compound & space group & system & method & remark & result \\
\hline
trigonal TiSi$_2$C$_3$ & P3m1 & -2% uniaxial strain along [0001] & PBEsol+DMFT & - & maximum long-time d-shell magnetic moment in the paramagnetic phase 0.000 μ_B; largest equal-time local magnetic moment of any d shell 1.464 μ_B \\
monoclinic MnTi$_2$Te$_6$ & C2/m & 2D slab, 1 layer & PBEsol+DMFT & - & maximum long-time d-shell magnetic moment in the paramagnetic phase 3.192 μ_B; largest equal-time local magnetic moment of any d shell 3.405 μ_B \\
orthorhombic NiPtSr & Imma & - & PBEsol+DMFT & - & maximum long-time d-shell magnetic moment in the paramagnetic phase 0.171 μ_B; largest equal-time local magnetic moment of any d shell 0.969 μ_B; QP mass enhancement 1.508 \\
trigonal Ru$_2$CaBa$_3$O$_9$ & P$\bar{3}$m1 & Cu substituting for Ru, 25% Cu & PBEsol+DMFT & - & maximum long-time d-shell magnetic moment in the paramagnetic phase 2.164 μ_B; largest equal-time local magnetic moment of any d shell 2.531 μ_B \\
tetragonal Ir$_2$Ti$_2$Ca & I4/mmm & - & PBEsol+DMFT & - & maximum long-time d-shell magnetic moment in the paramagnetic phase 0.132 μ_B; largest equal-time local magnetic moment of any d shell 1.590 μ_B; QP mass enhancement 1.118 \\
orthorhombic NiMgO$_2$ & Pmmm & - & PBEsol+DMFT & - & maximum long-time d-shell magnetic moment in the paramagnetic phase 1.874 μ_B; largest equal-time local magnetic moment of any d shell 1.905 μ_B \\
MnFe8Pt2Pd & Amm2 & - & PBEsol+DMFT & not the ground state & maximum long-time d-shell magnetic moment in the paramagnetic phase 3.616 μ_B; largest equal-time local magnetic moment of any d shell 3.770 μ_B \\
orthorhombic CoHfGe & Pnma & - & PBEsol+DMFT & - & maximum long-time d-shell magnetic moment in the paramagnetic phase 0.208 μ_B; largest equal-time local magnetic moment of any d shell 1.421 μ_B; QP mass enhancement 1.289 \\